First-principles data

Within LAK, BaV$_6$O$_{11}$ in P6$_3$/mmc, No. 194 is found to have a cell volume of 398.5 Å³, a number of formula units Z of 2 and a volume per atom of 11.07 Å³.
Within GFN1-xTB (tight binding), In$_4$P$_3$Sb in P3m1, No. 156 is found to have a cell volume V of 226.1 Å³ and a number of formula units Z of 1.
KYAu$_4$ in P6/mmm, No. 191 was studied in DFT-r2SCAN, where its volume of the unit cell equals 154.2 Å³ and its number of atoms in the cell equals 6.
Within PET-OMAD-S (machine-learned potential), In$_2$Ga$_2$As$_3$P in Fmm2, No. 42 is found to have a volume of the conventional unit cell of 790.0 Å³ and a number of formula units Z of 4.
Within r2SCAN+D3(BJ), BiSbTe3 in P3m1 is found to have a volume of the conventional unit cell of 506.8 Å³ and a number of formula units Z of 3.
Ti3Sb4 in I-43d was studied in r2SCAN+rVV10, where its volume of the conventional unit cell (Z = 4) equals 593.6 Å³ and its volume per atom equals 21.20 Å³.
HfNi$_2$Cu$_3$ in Cmmm, No. 65 was studied in DFT-r2SCAN, where its unit cell volume (Z = 2) equals 155.2 Å³.
Within SevenNet-l3i5+D3(BJ) (machine-learned potential), Cu$_5$FCl$_4$ in I4/mmm, No. 139 is found to have a unit cell volume of 320.2 Å³ and a number of atoms in the cell of 20.
Within DFT (LDA), Cu4ScGa3O8 in P-3m1 is found to have a volume of the conventional unit cell (16 atoms) of 177.7 Å³.
CrVI2Cl2 in C2/c was studied in r2SCAN+U+rVV10, where its unit cell volume (24 atoms) equals 655.0 Å³ and its volume per atom equals 27.29 Å³.
Ta$_5$Ru$_6$Pt in Immm, No. 71 was studied in DFT-r2SCAN, where its conventional cell volume equals 373.0 Å³ and its number of formula units Z equals 2.
Within r2SCAN+rVV10, La$_3$OsSbSiO$_2$Br in P4/nmm, No. 129 is found to have a unit-cell volume of 387.7 Å³ and a number of atoms in the cell of 18.
Au$_4$In in I4/m, No. 87 was studied in r2SCAN+SOC, where its unit cell volume (10 atoms) equals 180.3 Å³.
Within DFT-r2SCAN, Au$_5$PbGe in P4/mmm, No. 123 is found to have a cell volume of 139.6 Å³ and a number of atoms in the cell of 7.
Within DFT-r2SCAN, RbNbO3 in R3m is found to have a unit cell volume (hexagonal axes) of 205.8 Å³ and a number of formula units Z of 3.
Rb$_2$PmPuTe$_4$ in P2/m, No. 10 was studied in r2SCAN+rVV10, where its unit cell volume (8 atoms) equals 307.8 Å³ and its volume per atom equals 38.47 Å³.
(H$_3$O)Rb$_2$(HSO$_4$)(SO$_4$)·H$_2$O in P1, No. 1 was studied in DFT-r2SCAN, where its conventional cell volume equals 309.0 Å³ and its number of formula units Z equals 1.
Within DFT-PBE, ordered WGe$_{0.5}$Si$_{0.5}$Te$_4$ in Pmmm, No. 47 is found to have a unit cell volume of 350.2 Å³ and a number of atoms in the cell of 12.
Within DFT (LDA), IrSbS in Pmn21 is found to have a unit cell volume (6 atoms) of 112.7 Å³ and a volume per atom of 18.79 Å³.
Within DFT-r2SCAN, Mn$_5$Al in Cmmm, No. 65 is found to have a unit cell volume (12 atoms) of 165.6 Å³.
Within SevenNet-0 (machine-learned potential), cobalt gold nitride (Co3AuN) in P-4m2, tetragonal (remark: not the ground state) is found to have a unit-cell volume (5 atoms) of 55.27 Å³.
Within DFT-PBEsol, Cr$_3$RuCN$_3$ in P3m1, No. 156 is found to have a unit cell volume (Z = 1) of 66.88 Å³.
Within DFT-r2SCAN, VIr2Zn2 in Cmmm is found to have a volume of the conventional unit cell of 143.9 Å³ and a number of atoms in the cell of 10.
C$_{13}$H$_{10}$FNO$_4$S in Pc, No. 7 was studied in r2SCAN+rVV10, where its volume of the unit cell (60 atoms) equals 590.4 Å³.
Within DFT-PBE, ordered Sn$_{0.25}$Si$_{0.75}$C in P3m1, No. 156 is found to have a cell volume V of 95.12 Å³ and a number of atoms in the cell of 8.
Within DFT-PBEsol, HfTaAsP in P$\bar{6}$m2, No. 187 is found to have a cell volume V (8 atoms) of 139.2 Å³ and a volume per atom of 17.40 Å³.
Within DFT-r2SCAN, CsRbInGaO$_4$ in I$\bar{4}$, No. 82 is found to have a unit cell volume of 299.0 Å³ and a number of formula units Z of 2.
stannic oxide in P1, No. 1 was studied in rigid-ion Morse (force field), where its unit cell volume equals 383.4 Å³ and its number of formula units Z equals 4.
Within PET-OMat-S (machine-learned potential), Ti$_3$V$_3$Tl$_2$C$_2$ in P$\bar{4}$m2, No. 115 is found to have a conventional cell volume (10 atoms) of 145.1 Å³ and a volume per atom of 14.51 Å³.
hexagonal-diamond Ge in P63/mmc was studied in DFT-PBE, where its volume of the unit cell (4 atoms) equals 95.82 Å³.
Within DFT-PBEsol, CaLaAuCu in Amm2, No. 38 is found to have a unit cell volume of 196.4 Å³ and a number of atoms in the cell of 8.
Within HSE06+D3, ordered SbSeBr$_{0.75}$Cl$_{0.25}$ in P3m1, No. 156 is found to have a volume of the unit cell (12 atoms) of 359.0 Å³ and a volume per atom of 29.92 Å³.